Task: estimate the r²SCAN+rVV10 with HSE06 band edges result for orthorhombic Ag3AsS4(010) covered by trigonal PtSe2(0001) (remark: this method failed a lab check: a barrier's change between two metals on one substrate).
Answer: Schottky barrier Φn 0.699 eV and Schottky barrier Φp 0.889 eV